* SrMg2N2 (P-3m1): r2SCAN lattice thermal conductivity in its best direction at 300 K by the Boltzmann equation in r2SCAN 12.05 W/(m K)
* Pt2SnS6 (P-31m, trigonal), temperature: 300: r²SCAN+rVV10 lattice thermal conductivity in its best direction at 300 K by the Boltzmann equation in r2SCAN 52.22 W/(m K), mean lattice thermal conductivity with one isotope of each element at 300 K by the Boltzmann equation in r2SCAN 36.51 W/(m K), share of the heat-carrying phonons' scattering that is by four-phonon collisions at 300 K by the Boltzmann equation in r2SCAN 4.9 %, free path beyond which half of the heat is carried at 300 K by the Boltzmann equation in r2SCAN 148.9 nm, lattice thermal conductivity along a at 300 K by the Boltzmann equation in r2SCAN 52.22 W/(m K), lattice thermal conductivity along b at 300 K by the Boltzmann equation in r2SCAN 52.22 W/(m K)
* Cd2OS (I-42d): r2SCAN lattice thermal conductivity in its best direction at 300 K by the Boltzmann equation in r2SCAN 5.33 W/(m K)
* ScSbTe3 (P3m1, trigonal), temperature: 300: r²SCAN+rVV10 lattice thermal conductivity in its best direction at 300 K by the Boltzmann equation in r2SCAN 3.79 W/(m K), mean lattice thermal conductivity with one isotope of each element at 300 K by the Boltzmann equation in r2SCAN 2.81 W/(m K), share of the heat-carrying phonons' scattering that is by four-phonon collisions at 300 K by the Boltzmann equation in r2SCAN 7.0 %, free path beyond which half of the heat is carried at 300 K by the Boltzmann equation in r2SCAN 32.0 nm, lattice thermal conductivity along a at 300 K by the Boltzmann equation in r2SCAN 3.79 W/(m K), lattice thermal conductivity along b at 300 K by the Boltzmann equation in r2SCAN 3.79 W/(m K)